First-principles data

## C-type Pr2O3(110) covered by SrF2(110)
r2SCAN+rVV10 results
W_sep: 1.74 J m-2
d_min (film–substrate): 2.39 angstrom
interface dipole Δ: -0.0607 eV

## Ge4WO11 (space group P-1)
DFT-r2SCAN results
ΔEf: -1.90 eV per atom

## RbCuPS4 (space group I4/mcm)
r2SCAN+rVV10 results
total magnetic moment per atom: 0.00 μB per atom

## Au2CuIn3Sc3 (space group P-62m)
DFT-r2SCAN results
second-order elastic constant C11: 185 GPa
second-order elastic constant C12: 64.8 GPa
second-order elastic constant C13: 75.2 GPa
second-order elastic constant C33: 129 GPa
second-order elastic constant C44: 72.5 GPa